2-MnP4 in P-1 was studied in PBE+D3, where its volume of the conventional unit cell (Z = 2) equals 141.4 Å³.
Within r²SCAN, InAlF4 in Cc, no. 9 is found to have a volume of the conventional unit cell of 327.1 Å³ and a number of formula units Z of 4.